Calculated properties

1. CdS (cadmium sulphide) (Pmmn), temperature: 300 K: r²SCAN+rVV10 cubic anharmonicity of the forces at classical thermal amplitudes as a percentage of the harmonic term 24, % of heat-carrying phonon scattering from 4ph processes 23, 100 × κC/(κP + κC) 5
2. Bi5Ag2Ca5 (C2/m): r²SCAN+rVV10 perceptual lightness L* 75, CIELAB a* 2, CIE 1976 b* coordinate -2, CIELAB chroma C* 3
3. SnIn2Ca3 (Cmmm): DFT-r2SCAN average Bader charge of Ca 1.32 e, average Bader charge of In -1.14 e, average Bader charge of Sn -1.66 e
4. amorphous Sn74Si26 oxide: r²SCAN+rVV10 (remark: a learned potential made the glass) density 5.42 g/cm³
5. orthorhombic-I ZrO2 (Pbca), +1.5% shear strain between [010] and [001]: DFT-PBEsol theoretical band-gap energy 3.72 eV; vs experiment: unstrained ZrO2 (phase not stated): band gap 5.8 eV (indirect)
6. FeNp (Fd-3m): DFT-r2SCAN ε2^inter(0.5 eV) 69, ε2^inter(0.75 eV) 61, ε2^inter(1 eV) 44, ε2^inter(1.25 eV) 51, ε2^inter(1.5 eV) 53, ε2^inter(2 eV) 55
7. GaInAg2Te2Se2 (C2): r²SCAN+rVV10 energy above the hull (EAH) 24 meV/atom, atomisation energy per atom 3.20 eV/atom, density 5.86 g/cm³, formation enthalpy with spin-orbit coupling -0.392 eV/atom
8. TaNiSi (F-43m): HSE12s B0 209 GPa